Calculated properties

- SbAu3 (Pmmn): PET-OMat-S (machine-learned potential) conventional cell volume 162.0 Å³, number of atoms in the cell 8
- W3Co (Pm-3n): r²SCAN+rVV10 conventional cell volume (8 atoms) 116.9 Å³
- C18H12Br2O2 (P21): r²SCAN+rVV10 conventional cell volume 715.4 Å³, number of atoms in the cell 68
- Ba2Mn4AsP3 (P4mm): r2SCAN meta-GGA conventional cell volume 218.0 Å³, number of formula units Z 1
- SrNi4Si (P4/nmm): r2SCAN meta-GGA conventional cell volume (Z = 2) 199.2 Å³, volume per atom 16.60 Å³
- RbScTe2 (R-3m): HSE12 conventional cell volume (hexagonal axes, Z = 3) 408.6 Å³, volume per atom 34.05 Å³
- AgAl2O2(AsO4) (C2/c): r2SCAN meta-GGA conventional cell volume 503.6 Å³, number of formula units Z 4
- Si2C (P42/ncm): r2SCAN meta-GGA conventional cell volume (Z = 4) 167.9 Å³
- MgHfF6 (R-3): r2SCAN meta-GGA conventional cell volume (hexagonal axes, Z = 3) 365.0 Å³
- AlAsSe2Te2 (P-6m2): PBE+D3(BJ) conventional cell volume 140.6 Å³, number of atoms in the cell 6, volume per atom 23.43 Å³
- Ruddlesden–Popper Sr3Ru2O7 (I4/mmm): GGA-PBE conventional cell volume (Z = 2) 322.2 Å³
- V2GeC MAX phase: revTPSS conventional cell volume 92.80 Å³, number of formula units Z 2, volume per atom 11.60 Å³
- Sn3GeSi3 (Cm): GGA-PBEsol conventional cell volume (Z = 4) 728.7 Å³
- HfTiRhCu3 (P4mm): GGA-PBEsol conventional cell volume 85.37 Å³, number of formula units Z 1
- RhPt2 (P-3m1): r²SCAN+rVV10 conventional cell volume 44.19 Å³, number of formula units Z 1
- Hg8S3SeTe4 (P3m1): GGA-PBEsol conventional cell volume 484.4 Å³, number of formula units Z 1
- Li2CuTaSe4 (P-42m): HSE06 hybrid DFT conventional cell volume (8 atoms) 226.7 Å³
- MgHg2Be2Se5 (I-4m2): GGA-PBEsol conventional cell volume (Z = 2) 461.9 Å³, volume per atom 23.10 Å³
- Sb4Te4SeS (P2/m): MACE-MPA-0+D3(BJ) (machine-learned potential) conventional cell volume 294.9 Å³, number of formula units Z 1
- Pb5SnTe6 (C2/m): r²SCAN+rVV10 conventional cell volume (Z = 2) 810.5 Å³
- Pd2GeSi (Cm): DFT-LDA conventional cell volume 475.0 Å³, number of formula units Z 8
- Ag2PbBr4 (C2/m): MACE-MPA-0 (machine-learned potential) conventional cell volume 492.1 Å³, number of formula units Z 2
- Ge2SiN4 (Cc): GGA-PBE conventional cell volume 307.5 Å³, number of formula units Z 4
- LiTbPd6 (Fm-3m): r2SCAN meta-GGA conventional cell volume (32 atoms) 512.0 Å³
- Zn2Ti3O8 (R-3m): r2SCAN meta-GGA conventional cell volume (hexagonal axes, Z = 3) 434.5 Å³
- HfS2 (Fd-3m): PET-MAD-S 1.6+D3(BJ) (machine-learned potential) conventional cell volume 1086 Å³, number of atoms in the cell 48, volume per atom 22.62 Å³
- SrLaCu2As2 (P-3m1): r2SCAN meta-GGA conventional cell volume (6 atoms) 131.4 Å³
- Sc2FeCoGa4 (Pm): r2SCAN meta-GGA conventional cell volume 125.8 Å³, number of atoms in the cell 8
- BaSn5 (P6/mmm): GGA-PBEsol conventional cell volume 173.9 Å³, number of atoms in the cell 6, volume per atom 28.99 Å³
- KAlSeTe (I212121): PET-OMAD-S (machine-learned potential) conventional cell volume 510.6 Å³, number of formula units Z 4, volume per atom 31.91 Å³
- LuMoN3 (Ama2): PET-OMat-S (machine-learned potential) conventional cell volume (20 atoms) 282.6 Å³
- ordered Cs0.5K0.5PbF3 (Fm-3m): r2SCAN meta-GGA conventional cell volume (40 atoms) 890.0 Å³